Calculated properties

Formula; Space group; Method; Result
orthorhombic ZrMoSi; Fmmm; PET-OMAD-S (machine-learned potential); "volume of the conventional unit cell 386.1 Å³; number of formula units Z 8; volume per atom 16.09 Å³"
tetragonal In₃AuSb₄; I-42m; r2SCAN+SOC; "volume of the conventional unit cell 536.9 Å³; number of atoms in the cell 16"
orthorhombic MgZrPt₄Ga₂; Amm2; r2SCAN; unit cell volume (16 atoms) 263.7 Å³
rhombohedral Au₅Pb; R32; OFR2; "unit cell volume (hexagonal axes) 337.1 Å³; number of formula units Z 3"
monoclinic Ca₂Ag₃Au₅P₄; Pm; PET-MAD-S 1.6 (machine-learned potential); "unit cell volume 266.9 Å³; number of formula units Z 1"
triclinic Cu₂ZnPbS₂Se₂; P1; PET-OMat-S (machine-learned potential); "unit cell volume 182.5 Å³; number of atoms in the cell 8"
tetragonal iron(IV) fluoride; I4/mmm; r2SCAN+U; "cell volume V 122.5 Å³; number of atoms in the cell 10"
tetragonal BaAl₄; I4/mmm; PBE; "cell volume V 237.5 Å³; number of formula units Z 2"
cubic NiBeAs; F-43m; r2SCAN; "conventional cell volume 151.0 Å³; number of atoms in the cell 12"
orthorhombic CaSe₂; Pnnm; HSE06; cell volume (6 atoms) 175.9 Å³
rhombohedral Ni₄AuCuSn₂; R-3m; PW91; volume of the conventional unit cell (hexagonal axes, 24 atoms) 343.1 Å³
orthorhombic LuTc₄Ge₂; Cmmm; r2SCAN; unit cell volume (Z = 2) 234.8 Å³
Ag3Cu2AuIn2; Pmm2; PET-OMat-S (machine-learned potential); conventional cell volume (8 atoms) 144.5 Å³
LaAgSeTe; R-3m; mBEEF; cell volume (hexagonal axes, 24 atoms) 712.1 Å³
Mo6IrNi; Pm-3; SevenNet-0 (machine-learned potential); "conventional cell volume (8 atoms) 122.9 Å³; volume per atom 15.36 Å³"
tetragonal BaGaBi₂; P4/mmm; r2SCAN+rVV10; "volume of the unit cell 124.7 Å³; number of atoms in the cell 4"